DFT results

## Ir₄Cu₃O₁₂ (space group Im3̄, No. 204)
r²SCAN+U results
Fermi-level density of states g(EF) in the presence of SOC: 0.46 per eV per atom

## Hf₆C₂N₃ (space group P3̄1m, No. 162)
r²SCAN results
Fermi-level density of states g(EF) in the presence of SOC: 0.24 per eV per atom
cohesive energy Ec including the spin-orbit interaction: 7.37 eV per atom

## Sn₃In₃Mg₂ (space group Pmmm, No. 47)
r²SCAN results
Fermi-level density of states g(EF) in the presence of SOC: 0.41 per eV per atom

## Al₁₂Pt₆Ca (space group R3̄m, No. 166)
r²SCAN results
Fermi-level density of states g(EF) in the presence of SOC: 0.16 per eV per atom
cohesive energy Ec including the spin-orbit interaction: 4.87 eV per atom

## Pt₆Ni₂Nb (space group C2/m, No. 12)
r²SCAN results
Fermi-level density of states g(EF) in the presence of SOC: 0.76 per eV per atom
cohesive energy Ec including the spin-orbit interaction: 5.49 eV per atom

## Sn₂Ni₄Y₃ (space group C2/m, No. 12)
r²SCAN results
Fermi-level density of states g(EF) in the presence of SOC: 0.55 per eV per atom

## BiSnAu₆ (space group Pmm2, No. 25)
r²SCAN results
Fermi-level density of states g(EF) in the presence of SOC: 0.32 per eV per atom

## AuRu₆Nb₅ (space group Immm, No. 71)
r²SCAN results
Fermi-level density of states g(EF) in the presence of SOC: 0.84 per eV per atom

## AuF (space group P2₁/m, No. 11)
r²SCAN+rVV10 results
Fermi-level density of states g(EF) in the presence of SOC: 0.06 per eV per atom

## SnRu₆Hf₅ (space group Immm, No. 71)
r²SCAN results
Fermi-level density of states g(EF) in the presence of SOC: 0.07 per eV per atom

## Zn₂AuHf (space group Cmcm, No. 63)
r²SCAN results
Fermi-level density of states g(EF) in the presence of SOC: 0.38 per eV per atom

## Pt₄Ti (space group P4/mmm, No. 123)
r²SCAN results
Fermi-level density of states g(EF) in the presence of SOC: 0.46 per eV per atom
cohesive energy Ec including the spin-orbit interaction: 5.79 eV per atom

## ZnIrZr₆ (space group R3̄, No. 148)
r²SCAN results
Fermi-level density of states g(EF) in the presence of SOC: 1.05 per eV per atom
cohesive energy Ec including the spin-orbit interaction: 5.46 eV per atom

## PtCa₂Ge₃ (space group P6/mmm, No. 191)
r²SCAN results
Fermi-level density of states g(EF) in the presence of SOC: 0.24 per eV per atom

## CoPtSe4 (space group C2/m)
r²SCAN+rVV10 results
Fermi-level density of states g(EF) in the presence of SOC: 0.25 per eV per atom

## Pt₃Pd₃B₂ (space group Cmcm, No. 63)
r²SCAN results
Fermi-level density of states g(EF) in the presence of SOC: 0.42 per eV per atom

## Zn₃Au₂Ba (space group C2/m, No. 12)
r²SCAN results
Fermi-level density of states g(EF) in the presence of SOC: 0.34 per eV per atom

## FeMo₅W₆ (space group P1̄, No. 2)
r²SCAN results
Fermi-level density of states g(EF) in the presence of SOC: 0.41 per eV per atom

## BiSnBa (space group Immm, No. 71)
r²SCAN+rVV10 results
Fermi-level density of states g(EF) in the presence of SOC: 0.36 per eV per atom

## Ba6RhPtAg (space group P-31c)
r²SCAN results
Fermi-level density of states g(EF) in the presence of SOC: 0.56 per eV per atom

## Bi₄Au₂Ni (space group R3̄m, No. 166)
r²SCAN+rVV10 results
Fermi-level density of states g(EF) in the presence of SOC: 0.48 per eV per atom

## Fe₄Hf₃P₄ (space group Immm, No. 71)
r²SCAN results
Fermi-level density of states g(EF) in the presence of SOC: 0.58 per eV per atom
cohesive energy Ec including the spin-orbit interaction: 5.37 eV per atom

## Ir₃CaGe₇ (space group R3̄c, No. 167)
r²SCAN results
Fermi-level density of states g(EF) in the presence of SOC: 0.28 per eV per atom

## TlAgPo (space group Pnma, No. 62)
r²SCAN+rVV10 results
Fermi-level density of states g(EF) in the presence of SOC: 0.017 per eV per atom